Simulation summary

Calculations on AuCuSn2 (R3, No. 146) with PET-OMat-S (machine-learned potential) yield a unit cell volume (hexagonal axes) of 781.8 Å³ and a number of formula units Z of 9.
Calculations on RaBiO3 (Pm-3m, No. 221) with r²SCAN+rVV10 yield a unit cell volume of 84.55 Å³ and a number of atoms in the cell of 5.
Calculations on K2Cr3O10 (P21/c, No. 14) with r²SCAN yield a unit cell volume of 958.8 Å³ and a number of atoms in the cell of 60.
Calculations on BaTeSe (Fmmm) with PET-OMat-S (machine-learned potential) yield a unit cell volume (24 atoms) of 875.2 Å³ and a volume per atom of 36.47 Å³.
Calculations on Al4P2AsSb (Cm, No. 8) with GFN1-xTB (tight binding) yield a unit cell volume (16 atoms) of 354.3 Å³ and a volume per atom of 22.14 Å³.
With MACE-MPA-0 (machine-learned potential), we obtain for SbScO3 (R3m) a unit cell volume (hexagonal axes, Z = 3) of 231.1 Å³.
With vdW-DF-cx, we obtain for MoCo2B4 (Immm) a unit cell volume (Z = 2) of 114.2 Å³.
Calculations on Na2AuCl (Fm-3m, No. 225) with HSEsol yield a unit cell volume (16 atoms) of 358.9 Å³.
Calculations on AgSnSb (F-43m, No. 216) with revTPSS yield a unit cell volume (12 atoms) of 306.4 Å³ and a volume per atom of 25.53 Å³.
With MACE-MPA-0 (machine-learned potential), we obtain for YCoRuGe2 (I-4m2, No. 119) a unit cell volume of 170.7 Å³ and a number of formula units Z of 2.
Calculations on Ti5C4H (C2/m, No. 12) with r²SCAN yield a unit cell volume (Z = 2) of 203.2 Å³ and a volume per atom of 10.16 Å³.
Calculations on Nb (P63/mmc) with r²SCAN yield a unit cell volume of 224.8 Å³ and a number of atoms in the cell of 12.
With GGA-PBEsol, we obtain for La3AuGa3Ge2 (P-62m, No. 189) a unit cell volume (9 atoms) of 201.6 Å³.
Calculations on PZT 50/50 (Imm2, No. 44) with GGA-PBEsol yield a unit cell volume of 266.4 Å³, a number of atoms in the cell of 20 and a volume per atom of 13.32 Å³.
With PET-OMAD-S (machine-learned potential), we obtain for LaYSc2Au4Ga4 (C2/m) a unit cell volume (24 atoms) of 474.5 Å³.
With GFN1-xTB (tight binding), we obtain for Ga2Al2NAs3 (Amm2, No. 38) a unit cell volume of 318.9 Å³, a number of formula units Z of 2 and a volume per atom of 19.93 Å³.